First-principles data

hybrid DFT (HSE06) run on TiCo2Al2 (I4/mmm) finished: unit cell volume (10 atoms) = 139.5 Å³, volume per atom = 13.95 Å³
DFT (r2SCAN) run on Al1 In1 N6 Sc2 Y2 (P2/m) finished: unit cell volume (12 atoms) = 148.0 Å³, volume per atom = 12.33 Å³
r²SCAN+rVV10 run on Ag3 Br8 Zr1 (R-3m) finished: unit cell volume (hexagonal axes) = 1022 Å³, number of atoms in the cell = 36
DFT (r2SCAN) run on Ca2CoBiO6 (C2/m) finished: unit cell volume = 238.3 Å³, number of atoms in the cell = 20
r²SCAN0 run on Br3 Cd1 Cl3 Rb1 Y1 (P1) finished: unit cell volume (9 atoms) = 315.1 Å³
r²SCAN+rVV10 run on Cu2 Hg1 S1 Sn1 Te3 (Cm) finished: unit cell volume (Z = 2) = 438.7 Å³
DFT-PBEsol run on Sr2CaNbO6 (C2/m) finished: unit cell volume (20 atoms) = 282.8 Å³
DFT (r2SCAN) run on K2Nb2O5 (P4/mmm) finished: unit cell volume (Z = 1) = 129.7 Å³
DFT (r2SCAN) run on Ag4 O7 P2 (P1) finished: unit cell volume (Z = 1) = 178.6 Å³
DFT (r2SCAN) run on SnF₄ (stannic fluoride) (I4/mmm) finished: unit cell volume = 130.8 Å³, number of atoms in the cell = 10
MACE-MPA-0 (machine-learned potential) run on Na3 P1 S2 Se2 (P2₁) finished: unit cell volume (16 atoms) = 380.0 Å³, volume per atom = 23.75 Å³
PET-OMAD-S (machine-learned potential) run on Ca1 I6 Rb1 Sb1 (P312) finished: unit cell volume = 417.6 Å³, number of atoms in the cell = 9, volume per atom = 46.40 Å³